Computed values

ScZrNiIr (space group F-43m) by r2SCAN -> intraband plasma frequency 3.60 eV, vF,rms 3.35 ×10⁵ m/s, electrical resistivity times electron MFP 13.7 ×10⁻¹⁶ Ω m²